C₁₀H₂₄Cl₄CuN₄S₂ (P1̄)
functional: r2SCAN+rVV10
unit cell volume (Z = 1): 456.8 Å³

YPtSn₃ (I4mm)
functional: r2SCAN
cell volume V (Z = 2): 253.8 Å³

Ta2WMoSe8 (Imm2)
functional: rev-vdW-DF2
conventional cell volume: 511.8 Å³
number of formula units Z: 2
volume per atom: 21.32 Å³

InS (Pnnm)
functional: LDA
remark: doubtful: it relaxed to a cell whose proportions differ from the given one's by over 8%
unit cell volume (8 atoms): 176.7 Å³
volume per atom: 22.08 Å³

CaCu2Si2N (Fmmm)
functional: PET-OMAD-S (machine-learned potential)
cell volume V (24 atoms): 347.1 Å³

Ge₂BiGaTe₅ (R3m)
functional: rev-vdW-DF2
unit cell volume (hexagonal axes): 795.8 Å³
number of formula units Z: 3

aluminium vanadate (Cmcm)
functional: r2SCAN
volume of the unit cell: 258.2 Å³
number of atoms in the cell: 24

NaLi₆Pb₈Cl₂₄ (P1̄)
functional: HSEsol
conventional cell volume (78 atoms): 2005 Å³
volume per atom: 25.70 Å³

MgNi2RuC (P4/mmm)
functional: r2SCAN
cell volume V: 57.65 Å³
number of atoms in the cell: 5

Zr₆PtSn (Pm3̄)
functional: r2SCAN
unit cell volume (8 atoms): 168.9 Å³
volume per atom: 21.12 Å³

Mg₃CuGa₃Ge₂ (P6̄2m)
functional: MACE-MPA-0 (machine-learned potential)
volume of the conventional unit cell: 161.9 Å³
number of formula units Z: 1

FeAsP (Pmn2₁)
functional: r2SCAN
cell volume V (Z = 2): 82.62 Å³
volume per atom: 13.77 Å³